Computed values

We ran r2SCAN on the neutral point defect V_{O} in caesium zirconate [No. 63] and found that its change of the net moment by a vacancy is 0.00 μB.
We ran r2SCAN on a neutral Ag vacancy in Y3AgS [Pnma] and found that its change of the net moment by a vacancy is 0.00 μB.